Computed values

According to r²SCAN, Y$_{5}$Zn [#123] has a density of electronic states g(E) within roughly 0.4 eV on either side of the Fermi level of 1.335 states/eV per atom. According to rMS-RPBEl, Mg$_{2}$RuAg [#123] has a density of electronic states g(E) within roughly 0.4 eV on either side of the Fermi level of 0.512 states/eV per atom. At the HSEsol level, Cl substituting for Te in MgPd7As2Te2 [I4/mmm] (1 in 4) shows a density of electronic states g(E) within roughly 0.4 eV on either side of the Fermi level of 0.354 states/eV per atom. According to r2SCAN+rVV10, 3R-LiTiS2 [R-3m] has a density of electronic states g(E) within roughly 0.4 eV on either side of the Fermi level of 0.533 states/eV per atom. At the GGA-PBEsol level, a neutral Zn-on-Pt antisite (ZnPt) (12-fold site) in Pt$_{7}$ZnSi$_{2}$ [#139] (30-site supercell) shows a density of electronic states g(E) within roughly 0.4 eV on either side of the Fermi level of 0.353 states/eV per atom. According to GGA-PBEsol, Ge$_{4}$C [#2] has a density of electronic states g(E) within roughly 0.4 eV on either side of the Fermi level of 0.086 states/eV per atom. At the HSE03 level, Ag at the Rh position (AgRh) (site 1 of 5) in FeIr$_{3}$Rh$_{12}$ [#123] (with 8.33% silver) shows a density of electronic states g(E) within roughly 0.4 eV on either side of the Fermi level of 0.864 states/eV per atom, a spin polarization near the Fermi level of -1.38 %, a total spin magnetic moment of the cell of 5.584 μ_B and a maximum local spin moment of 3.679 μ_B. At the AM05 level, CuCr$_{5}$Se$_{8}$ [#216] shows a density of electronic states g(E) within roughly 0.4 eV on either side of the Fermi level of 0.312 states/eV per atom, a spin polarization near the Fermi level of 90.74 % and a maximum local spin moment of 3.289 μ_B. According to mBEEF, the neutral Pd self-interstitial (Pd$_{i}$) in LaY$_{3}$Pd$_{12}$ [#123] (32-site supercell) has a density of electronic states g(E) within roughly 0.4 eV on either side of the Fermi level of 0.453 states/eV per atom. According to GGA-PBEsol, La$_{4}$CoNi$_{3}$O$_{10}$ [#2] has a density of electronic states g(E) within roughly 0.4 eV on either side of the Fermi level of 0.379 states/eV per atom, a spin polarization near the Fermi level of -61.34 % and a maximum local spin moment of 1.107 μ_B. According to rev-vdW-DF2, TiTaCN [#157] has a density of electronic states g(E) within roughly 0.4 eV on either side of the Fermi level of 0.429 states/eV per atom. At the r²SCAN level, Sr$_{3}$NbFe$_{2}$S$_{9}$ [#164] shows a density of electronic states g(E) within roughly 0.4 eV on either side of the Fermi level of 0.433 states/eV per atom, a spin polarization near the Fermi level of -30.33 % and a maximum local spin moment of 3.337 μ_B. According to vdW-DF2, RuCoNi2Si8 [R-3m] (-3% uniaxial strain along [1-100]) has a density of electronic states g(E) within roughly 0.4 eV on either side of the Fermi level of 0.274 states/eV per atom. At the GGA-PBEsol level, MnAlIn [#74] (remark: not the ground state) shows a density of electronic states g(E) within roughly 0.4 eV on either side of the Fermi level of 0.609 states/eV per atom, a spin polarization near the Fermi level of -17.85 %, a Voigt–Reuss–Hill shear modulus of 63.31 GPa, a VRH-averaged elastic modulus E of 151.7 GPa, a frequency of the highest optical mode at Γ in the computed cell of 330.3 cm^-1 and a maximum local spin moment of 1.707 μ_B. According to DFT-LDA, VFeCu4 [Cmmm] has a density of electronic states g(E) within roughly 0.4 eV on either side of the Fermi level of 0.735 states/eV per atom and a maximum local spin moment of 0.454 μ_B. At the vdW-DF-cx level, TiP$_{4}$ [#65] shows a density of electronic states g(E) within roughly 0.4 eV on either side of the Fermi level of 0.444 states/eV per atom. At the DFT-LDA level, a neutral missing Ge atom (VGe) (12-fold site) in Sc$_{10}$Ge$_{4}$N$_{3}$ [#139] (34-site supercell) shows a density of electronic states g(E) within roughly 0.4 eV on either side of the Fermi level of 0.708 states/eV per atom. At the AM05 level, ZrMo$_{6}$P$_{4}$ [#187] shows a density of electronic states g(E) within roughly 0.4 eV on either side of the Fermi level of 0.688 states/eV per atom. At the optB88-vdW level, Ag$_{3}$AuSe$_{2}$ [#155] shows a density of electronic states g(E) within roughly 0.4 eV on either side of the Fermi level of 0.102 states/eV per atom. According to GGA-PBEsol, Pd at the Rh position (PdRh) in Zr$_{2}$NbRh [#123] (substituted fraction x = 1/8) has a density of electronic states g(E) within roughly 0.4 eV on either side of the Fermi level of 0.963 states/eV per atom. According to r²SCAN, Ti at the Ta position (TiTa) in TaAl$_{2}$ [#62] (substituted fraction x = 1/8) has a density of electronic states g(E) within roughly 0.4 eV on either side of the Fermi level of 0.368 states/eV per atom. According to r2SCAN+SOC, Ga substituting for Si in Sc3Zn4Si2 [P31m] (1 in 6) has a density of electronic states g(E) within roughly 0.4 eV on either side of the Fermi level of 0.303 states/eV per atom. According to v2-sregTM, La4In5Se13 [Pbam] has a density of electronic states g(E) within roughly 0.4 eV on either side of the Fermi level of 0.159 states/eV per atom. At the AM05 level, RuAsO$_{4}$ [#109] shows a density of electronic states g(E) within roughly 0.4 eV on either side of the Fermi level of 0.391 states/eV per atom.